Calculated properties

crystal & symmetry & system & expt. & theory & remark & result \\
\hline
EuRh₂Be₂ & I4/mmm & - & - & DFT (PBE) & - & density 7.73 g/cm³; energy above competing phases 36 meV/atom; cohesive energy 4.65 eV/atom; states at Fermi level 1.31 per eV per atom \\
NaMn₂ScO₆ & Pmmn & - & - & DFT (r2SCAN) & - & energy of formation -2.4 eV/atom \\
SrTaF₇ & P2₁/m & - & - & Boltzmann equation in r2SCAN & - & mean lattice thermal conductivity at 300 K by the Boltzmann equation in r2SCAN 1.13 W/(m K) \\
GaAl₂BN₄ & I4̄2m & biaxial ε_∥ = +0.8%, (100) plane & - & revTPSS & - & mean electron mass 0.39 m_e \\
In₂AlN₃ & Imm2 & - & - & DFT (LDA) & - & mean electron mass 0.12 m_e \\
strontiofluorite (SrF₂) & - & biaxial ε_∥ = -2.4%, (001) plane & - & PET-OMat-S (machine-learned potential) & - & energy relative to the unstrained cell 7.898 meV/atom; mean in-plane stress, positive in tension -3.223 GPa \\
Hg₃TeS₂ & C2 & - & - & r2SCAN+rVV10 & - & net moment 0.0 μB/atom \\
HfMoN2 & P-6m2 & neutral O interstitial, 36-atom cell & - & DFT (PBEsol) & - & density of states within about 0.4 eV of the Fermi level 0.452 states/eV per atom \\
VNb2N3 & P-6m2 & - & - & DFT (PBE) & - & energy of formation -1.1 eV/atom \\
Ti₂MnCu & P4/mmm & - & - & DFT (r2SCAN) & - & volume 14 Å³/atom \\
Cs₂As₃ & Fmmm & - & - & DFT (PBE) & - & calculated band gap 0.5 eV \\
irarsite (IrAsS) & P2₁3 & temperature: 300 & - & Boltzmann equation in PBEsol & - & mean lattice thermal conductivity in PBEsol at 300 K 39.9 W/(m K) \\
PaTe & Pm3̄m & - & - & r2SCAN+rVV10 & the magnetic order is undecided & net moment 0.8 μB/atom \\
Be & P6₃/mmc & - & bulk modulus = 120 GPa (298 K) & PET-OMAD-S (machine-learned potential) & - & bulk modulus 119 GPa \\
AuGa & P2₁3 & using the PdGa cell parameters & - & DFT (PBEsol) & doubtful & density of states within about 0.2 eV of the Fermi level 0.254 states/eV per atom \\
LiMnAlAs₂ & P4̄m2 & double counting: following, kelvin: 600 & - & PBEsol+DMFT at 600 K, paramagnetic & - & paramagnet's gap by DMFT 1.0 eV; paramagnet's largest lasting local moment along one axis by DMFT 4.5 μB; largest instantaneous local moment along one axis by DMFT 4.59 μB \\
Ag₃TeBr & Cc & - & - & r2SCAN with spin-orbit coupling & - & spin splitting at the valence edge in r2SCAN 73 meV; Rashba coefficient of the valence edge in r2SCAN 0.59 eV Å; share of the valence edge's spins on one axis in r2SCAN 96 %; spin splitting at the conduction edge in r2SCAN 45 meV; Rashba coefficient of the conduction edge in r2SCAN 0.62 eV Å \\
BaRh₄Ge₄ & I4/m & spin-paired calculation & - & DFT (r2SCAN) & - & density 7.50 g/cm³; cohesive energy 4.88 eV/atom; states at Fermi level 0.318 per eV per atom \\
Sr2RhTaO6 & C2/m & - & - & DFT (r2SCAN) & - & density 7.37 g/cm³; energy above competing phases -32 meV/atom; cohesive energy 6.15 eV/atom \\
HoPt₄ & I4/m & - & - & DFT (r2SCAN) & 4f moments left out & net moment 0.0 μB/atom \\
PbBrCl₃ & P2₁/m & - & - & DD-RSH-CAM with spin-orbit coupling & - & calculated excess of the least direct gap over the band gap by DD-RSH-CAM 0.00 eV \\
HfTi₂C₂N & P3̄m1 & - & - & DFT (PBE) & - & density of states within about 0.2 eV of the Fermi level 0.238 states/eV per atom \\
TiAl₂N₃ & Pmmn & - & - & revPBE & - & calculated band gap 0.0 eV \\
AgHgLi₆ & P4/mmm & - & - & PW91 & doubtful & energy of mixing from HgLi3 and AgLi3 in the Fm-3m structure 8.041 meV/atom \\